First-principles data

When Li3Mg2ZnN3 in Imm2 is calculated with r2SCAN meta-GGA, the total magnetic moment is 0.00 μB/formula unit.
We ran HSEsol on TlCu2Te2 in I4/mmm and found that its total magnetic moment is 0.00 μB/formula unit.